Calculated properties

CaRhAl4Si2 (P4/mmm), on the lattice of SrRhAl4Si2
functional: PBEsol+DMFT
Sommerfeld constant: 4.080 mJ/(mol K²)

trigonal Hf3TiBi2As2 (#164), P-3m1 ordering, 0% unlike pairs
functional: PBEsol+DMFT
Sommerfeld constant: 5.480 mJ/(mol K²)

orthorhombic Ru2IrCo3Ni2 (#47), (001) plane strained biaxially by -0.75%
functional: PBEsol+DMFT
Sommerfeld constant: 80.64 mJ/(mol K²)

orthorhombic Ti4N3 (#65), uniaxial strain ε = -2.25% along [010]
functional: PBEsol+DMFT
Sommerfeld constant: 10.248 mJ/(mol K²)

tetragonal CaRhP (#109)
functional: PBEsol+DMFT
Sommerfeld constant: 4.194 mJ/(mol K²)

A15 V3Ir, [110], [001] shear strain component = +4.5%
functional: PBEsol+DMFT
Sommerfeld constant: 8.600 mJ/(mol K²)

trigonal WMo5 (#164)
functional: PBEsol+DMFT
Sommerfeld constant: 7.860 mJ/(mol K²)

NiPtAl4 (P4/mmm)
functional: PBEsol+DMFT
Sommerfeld constant: 6.384 mJ/(mol K²)

orthorhombic TaMoS4 (#51), 2D slab, 1-layer-thick film
functional: PBEsol+DMFT
Sommerfeld constant: 5.796 mJ/(mol K²)

monoclinic Ni3Sn2Sb2 (#8)
functional: PBEsol+DMFT
Sommerfeld constant: 7.903 mJ/(mol K²)

tetragonal SrLaRu2Ge2 (#99)
functional: PBEsol+DMFT
Sommerfeld constant: 12.498 mJ/(mol K²)

tetragonal Pt2CoAl3 (#123)
functional: PBEsol+DMFT
Sommerfeld constant: 9.972 mJ/(mol K²)